* SrFe4Al8 (space group I4/mmm): DFT-r2SCAN unit cell volume 399.1 Å³, number of formula units Z 2
* NaAuS (space group P42/ncm): r²SCAN+rVV10 unit cell volume 270.4 Å³, number of atoms in the cell 12
* monoclinic InAl<sub>5</sub>AsSb<sub>5</sub> (space group #8): DFT-PBE conventional cell volume (Z = 2) 719.0 Å³
* tetragonal Sn<sub>4</sub>Sc<sub>10</sub>N<sub>3</sub> (space group #139): DFT-r2SCAN unit cell volume (34 atoms) 638.5 Å³
* tetragonal Sn<sub>4</sub>PbSeTe<sub>4</sub> (space group #107): PET-OMat-S (machine-learned potential) unit cell volume (20 atoms) 655.3 Å³
* Sr2MgMoN4 (space group Pmmn): DFT-r2SCAN unit cell volume 258.4 Å³, number of atoms in the cell 16
* hexagonal InSH (space group #187): WC conventional cell volume 42.83 Å³, number of formula units Z 1, volume per atom 14.28 Å³
* monoclinic ordered SnS<sub>1.25</sub>Te<sub>0.25</sub>Se<sub>0.5</sub> (space group #8): DFT-PBEsol unit cell volume 604.7 Å³, number of atoms in the cell 24
* orthorhombic Y<sub>3</sub>SrS<sub>4</sub> (space group #65): DFT-r2SCAN conventional cell volume (Z = 2) 357.6 Å³
* U9Si2C8 (space group I4/mmm): DFT-PBE volume of the unit cell (38 atoms) 590.1 Å³, volume per atom 15.53 Å³
* orthorhombic Al<sub>3</sub>Cu<sub>2</sub>NiZrSc<sub>2</sub> (space group #38): DFT-PBEsol unit cell volume (Z = 2) 287.2 Å³
* trigonal CsSbTeO<sub>6</sub> (space group #149): r²SCAN+rVV10 cell volume 160.9 Å³, number of atoms in the cell 9
* hexagonal W<sub>2</sub>TiC<sub>3</sub> (space group #194): DFT-r2SCAN unit cell volume 122.4 Å³, number of atoms in the cell 12
* Sb2Se3 (space group P-3m1): rev-vdW-DF2 unit cell volume 139.0 Å³, number of atoms in the cell 5
* hexagonal Hg<sub>2</sub>Eu (space group #191): DFT-r2SCAN unit-cell volume (Z = 1) 79.68 Å³, volume per atom 26.56 Å³
* rhombohedral Sc<sub>2</sub>MnO (space group #160): SevenNet-l3i5 (machine-learned potential) (remark: doubtful: it relaxed to a cell whose proportions differ from the given one's by over 8%) conventional cell volume (hexagonal axes, 12 atoms) 220.6 Å³, volume per atom 18.38 Å³